Task: estimate the r²SCAN result for BaCa3Pd (space group Cm).
Answer: ΔE$_{hull}$ 37 meV per atom, cohesive energy E$_{c}$ 2.78 eV per atom, D(E$_{F}$) 0.69 per eV per atom, unrenormalized Sommerfeld coefficient γ$_{0}$ 8.10 mJ/(mol K²) and volumetric mass density 3.02 g/cm³

Q: What does r²SCAN give for orthorhombic NiAsSe (space group Pca2$_{1}$)?
A: The ΔE$_{hull}$ is 0.0 meV per atom, the cohesive energy E$_{c}$ is 3.66 eV per atom, the D(E$_{F}$) is 0.54 per eV per atom, the unrenormalized Sommerfeld coefficient γ$_{0}$ is 3.84 mJ/(mol K²) and the volumetric mass density is 7.08 g/cm³.
When NiAsSe (jolliffeite, Pa-3) is measured, the density is 7.1 g/cm³.

Q: What does PBEsol+DMFT give for orthorhombic Ba$_{2}$PtPdPb$_{4}$ (space group Amm2)?
A: The Sommerfeld coefficient is 6.152 mJ/(mol K²).

Task: estimate the PBEsol+DMFT result for Co2Cu3Pt3 (space group Pm).
Answer: Sommerfeld coefficient 154.80 mJ/(mol K²)